When Au1 Mg1 Rb1 Te2 (Cmme, No. 67) is calculated with r2SCAN, the lattice constant a is 6.824 Å, the lattice constant b is 15.29 Å, the lattice constant c is 6.634 Å, the density is 5.393 g/cm³ and the mean distance to the nearest neighbour is 2.894 Å.
When K2NaAlP2 (Ibam) is calculated with r2SCAN+rVV10, the field gradient Vzz (P) is -2.95 ×10²¹ V/m² and the field gradient's asymmetry (P) is 0.00.
We ran r2SCAN with hybrid band edges on a GaN channel with a B₀.₈Ti₀.₂O₁.₁₆N₀.₂₉ dielectric (remark: a learned potential made the glass; this method failed a lab check: barrier for electrons) and found that its electron barrier is 2.255 eV.
When Ga2 Se2 Te1 (P1, No. 1) ((001)-plane biaxial strain: +2.4%, cell clamped out of plane) is calculated with PBEsol, the mean electron mass is 0.14 m_e.